[OFR2] LuLiSi₂O₆ (space group R-3, No. 148): unit cell volume (hexagonal axes) = 310.8 Å³, number of atoms in the cell = 30